compound	symmetry	theory	result
cubic TiAgIn	F-43m	SG4	unit cell volume (Z = 4) 244.4 Å³
NaHgAs	P4/nmm	PET-OMat-S (machine-learned potential)	conventional cell volume (6 atoms) 149.9 Å³
trigonal W4S7Se	P3m1	GFN1-xTB (tight binding)	cell volume V 207.0 Å³; number of formula units Z 1
PbSb2O6-type SrSb2O6	P-31m	DFT (r2SCAN)	volume of the unit cell 131.1 Å³; number of atoms in the cell 9
KNiMnS3	P21/m	DFT (r2SCAN)	cell volume (12 atoms) 259.8 Å³
tetragonal BeIn2Se4	I-42m	DFT (r2SCAN)	volume of the conventional unit cell 366.0 Å³; number of formula units Z 2
hexagonal K2Ti(TeO3)3	P63/m	DFT (r2SCAN)	conventional cell volume 592.5 Å³; number of formula units Z 2
orthorhombic Cu3VS2Te2	Cmm2	DFT (PBEsol)	volume of the conventional unit cell 344.8 Å³; number of atoms in the cell 16
SnO2	C2221	DFT (r2SCAN)	unit-cell volume 546.5 Å³; number of atoms in the cell 24
tetragonal BaMg4Sn2	P42/mnm	DFT (r2SCAN)	unit cell volume 386.1 Å³; number of atoms in the cell 14
triclinic Pd3InSi4	P-1	DFT (r2SCAN)	cell volume V (64 atoms) 1098 Å³
monoclinic In2GaAlO6	Cm	MACE-MPA-0+D3(BJ) (machine-learned potential)	unit cell volume 235.7 Å³; number of atoms in the cell 20